| Crystal | Space group | Functional | Result |
|---|---|---|---|
| Ca2LaRh | Cmcm | r2SCAN meta-GGA | elastic tensor component C44 12.4 GPa; elastic tensor component C55 16.6 GPa; elastic tensor component C66 15.3 GPa |
| Y10Ga3Bi3 | P-62m | r2SCAN meta-GGA | elastic tensor component C11 135 GPa; elastic tensor component C12 43.1 GPa; elastic tensor component C13 29.9 GPa; elastic tensor component C33 102 GPa; elastic tensor component C44 39.4 GPa |